First-principles data

Within r2SCAN+rVV10, FrYMnSe3 (space group Cmcm) is found to have a largest local spin moment inside an integration sphere of 4.14 μ_B.